magnesium sulphide (MgS) (space group #216)
functional: r2SCAN+rVV10
highest piezoelectric coupling k² for thickness-longitudinal vibration: 2.5 %
maximum longitudinal piezoelectric coefficient d33: 6.0 pC/N
highest longitudinal piezoelectric stress constant: 0.38 C/m2
maximum effective transverse piezoelectric coefficient e31,f: 0.34 C/m2
highest longitudinal piezoelectric g constant: 102.9 mV m/N
highest thin-film figure of merit for energy harvesting (e31,f²/ε): 2.0 GPa

calcium telluride (CaTe) (space group #216)
functional: r2SCAN+rVV10
highest piezoelectric coupling k² for thickness-longitudinal vibration: 3.6 %
maximum longitudinal piezoelectric coefficient d33: 21.52 pC/N
highest longitudinal piezoelectric stress constant: 0.27 C/m2
maximum effective transverse piezoelectric coefficient e31,f: 0.31 C/m2
highest longitudinal piezoelectric g constant: 348.2 mV m/N
highest thin-film figure of merit for energy harvesting (e31,f²/ε): 1.8 GPa